First-principles data

At the HSE06 + spin-orbit coupling level, electrons as charge carriers in ordered Mg<sub>0.75</sub>Hg<sub>0.25</sub>Te (P-43m, #215) shows a highest power factor over relaxation time (300 K) of 2.9 ×10¹⁰ W/(m K² s), a highest power factor over relaxation time (600 K) of 8.5 ×10¹⁰ W/(m K² s) and a highest power factor over relaxation time (900 K) of 15 ×10¹⁰ W/(m K² s).
At the HSE06 + spin-orbit coupling level, electrons as charge carriers in GaInAg<sub>2</sub>S<sub>4</sub> (I-4, #82) shows a highest power factor over relaxation time (300 K) of 1.7 ×10¹⁰ W/(m K² s), a highest power factor over relaxation time (600 K) of 4.6 ×10¹⁰ W/(m K² s) and a highest power factor over relaxation time (900 K) of 8.3 ×10¹⁰ W/(m K² s).
At the r2SCAN + spin-orbit coupling level, holes in HgCdS2 (P3m1) (remark: The undoped crystal's own electrons and holes change the coefficient by 10 μV/K or more up to 10¹⁸ per cm³ at 600 K and up to 10¹⁹ at 900 K, and the second set's often at heavier doping and lower temperature too. Those values, of which some even have their sign reversed, hang on the gap, and on giving electrons and holes the same relaxation time. r2SCAN usually makes a gap too narrow. HSE06 gives these bands a gap of 1.17 eV) shows a highest power factor over relaxation time (300 K) of 8.0 ×10¹⁰ W/(m K² s), a highest power factor over relaxation time (600 K) of 27 ×10¹⁰ W/(m K² s) and a highest power factor over relaxation time (900 K) of 48 ×10¹⁰ W/(m K² s).
According to HSE06 + spin-orbit coupling, electrons as charge carriers in ilmenite BiAgO<sub>3</sub> has a highest power factor over relaxation time (300 K) of 0.96 ×10¹⁰ W/(m K² s), a highest power factor over relaxation time (600 K) of 3.2 ×10¹⁰ W/(m K² s) and a highest power factor over relaxation time (900 K) of 6.4 ×10¹⁰ W/(m K² s).
According to HSE06 + spin-orbit coupling, holes in Bi2O2S (Pnnm) has a highest power factor over relaxation time (300 K) of 23 ×10¹⁰ W/(m K² s), a highest power factor over relaxation time (600 K) of 73 ×10¹⁰ W/(m K² s) and a highest power factor over relaxation time (900 K) of 110 ×10¹⁰ W/(m K² s).
At the r2SCAN + spin-orbit coupling level, holes in Ca2WO5 (C2) shows a highest power factor over relaxation time (300 K) of 15 ×10¹⁰ W/(m K² s), a highest power factor over relaxation time (600 K) of 30 ×10¹⁰ W/(m K² s) and a highest power factor over relaxation time (900 K) of 35 ×10¹⁰ W/(m K² s).
At the r2SCAN + spin-orbit coupling level, p-type carriers in Pd<sub>2</sub>CaSr<sub>7</sub>O<sub>12</sub> (R32, #155) shows a highest power factor over relaxation time (with a coefficient of at least 100 microvolt per K, 300 K) of 6.7 ×10¹⁰ W/(m K² s).
At the r2SCAN + spin-orbit coupling level, p-type carriers in SnAg<sub>2</sub>TeSe<sub>2</sub> (Cmc2<sub>1</sub>, #36) (remark: The undoped crystal's own electrons and holes change the coefficient by 10 μV/K or more up to 10¹⁸ per cm³ at 300 K, up to 10¹⁹ at 600 K and up to 10²⁰ at 900 K, and the second set's often at heavier doping and lower temperature too. Those values, of which some even have their sign reversed, hang on the gap, and on giving electrons and holes the same relaxation time. r2SCAN usually makes a gap too narrow. HSE06 gives these bands a gap of 0.63 eV) shows a highest power factor over relaxation time (300 K) of 6.7 ×10¹⁰ W/(m K² s), a highest power factor over relaxation time (600 K) of 20 ×10¹⁰ W/(m K² s) and a highest power factor over relaxation time (900 K) of 33 ×10¹⁰ W/(m K² s).